DFT results

Mg2PdZn5 [I4/mmm] by r²SCAN => ρλ along the worst axis 10.5 ×10⁻¹⁶ Ω m²
Sr3P2S8 [R-3c], for T = 300 K by r²SCAN+rVV10 => cubic anharmonicity of the forces at classical thermal amplitudes as a percentage of the harmonic term 17, percent of heat-carrying phonon scattering due to four-phonon processes 22, percentage of lattice thermal conductivity from wave-like tunnelling 31